- Ag2GeSiTe4 (space group C2): OFR2 (remark: doubtful: it includes the strain energy of another functional's geometry) energy relative to the Fmm2 order 36.84 meV/atom